{"formula": "GaN", "sg": "R3m", "case": "+0.8% biaxial strain in the (0001) plane", "xc": "r²SCAN", "lowest optical phonon at the zone centre (negative if imaginary) [cm⁻¹]": 90.71, "mean electronic relative permittivity": 5.537, "long-wavelength refractive index (mean over directions)": 2.353, "birefringence (extraordinary less ordinary index)": -0.002, "experimental value": "unstrained GaN (hexagonal, P63mc): refractive index 2.33 (at 1240 nm, at 1 eV); unstrained GaN (wurtzite, P63mc): electronic permittivity 5.35 (high-frequency)"}